DFT results

formula & symmetry & method & result \\
\hline
Ta$_2$NbGe$_6$ & C222 & r2SCAN meta-GGA & mean Bader charge (Ta) 1.03 e; mean Bader charge (Nb) 0.98 e; mean Bader charge (Ge) -0.51 e \\
CsNa$_4$Br$_5$ & C2/m & r²SCAN+rVV10 & mean Bader charge (Cs) 0.82 e; mean Bader charge (Na) 0.88 e; mean Bader charge (Br) -0.87 e \\
Sr5Si2N6 & C2/m & r2SCAN meta-GGA & mean Bader charge (Sr) 1.46 e; mean Bader charge (Si) 3.05 e; mean Bader charge (N) -2.24 e \\
LaCo$_6$Si$_6$ & P6/mmm & r2SCAN meta-GGA & mean Bader charge (La) 1.24 e; mean Bader charge (Co) -0.33 e; mean Bader charge (Si) 0.12 e \\
Y$_6$Sb$_3$AsSe$_2$ & C2/m & r²SCAN+rVV10 & mean Bader charge (Y) 1.74 e; mean Bader charge (Sb) -1.80 e; mean Bader charge (As) -1.96 e; mean Bader charge (Se) -1.55 e \\
Ra$_2$CuGe$_2$O$_7$ & P$\bar{4}$2$_1$m & r²SCAN+U & mean Bader charge (Ra) 1.68 e; mean Bader charge (Cu) 1.23 e; mean Bader charge (Ge) 2.41 e; mean Bader charge (O) -1.34 e \\
Bi6Ti3WO18 & P1 & r2SCAN meta-GGA & mean Bader charge (Bi) 2.00 e; mean Bader charge (Ti) 2.31 e; mean Bader charge (W) 3.12 e; mean Bader charge (O) -1.22 e \\
CsAgUS$_3$ & Cmcm & r²SCAN+rVV10 & mean Bader charge (Cs) 0.82 e; mean Bader charge (Ag) 0.28 e; mean Bader charge (U) 2.09 e; mean Bader charge (S) -1.06 e \\
C$_{13}$H$_9$ClF$_5$N & Pc & r²SCAN+rVV10 & mean Bader charge (C) 0.28 e; mean Bader charge (H) 0.18 e; mean Bader charge (N) -1.15 e; mean Bader charge (Cl) -0.75 e; mean Bader charge (F) -0.68 e \\
TiNbSbO$_6$ & P$\bar{1}$ & r2SCAN meta-GGA & mean Bader charge (Ti) 2.36 e; mean Bader charge (Nb) 2.88 e; mean Bader charge (Sb) 2.03 e; mean Bader charge (O) -1.21 e \\
LuMo$_6$S$_8$ & R$\bar{3}$ & r2SCAN meta-GGA & mean Bader charge (Lu) 2.05 e; mean Bader charge (Mo) 0.98 e; mean Bader charge (S) -0.99 e \\
KPuBr$_5$ & C2/c & r²SCAN+U & mean Bader charge (K) 0.88 e; mean Bader charge (Pu) 2.11 e; mean Bader charge (Br) -0.60 e \\